{"compound": "MgFe2SnO6 (magnesium iron tin oxide)", "space_group": "#146", "method": "r2SCAN+U", "spontaneous polarisation [μC/cm²]": 98.9, "switching barrier upper bound [meV/atom]": 177, "polar well depth upper bound [meV/atom]": 53.0, "ideal switching field upper bound [MV/cm]": 98.9, "non-polar reference's energy above the crystal [meV/atom]": 53.0}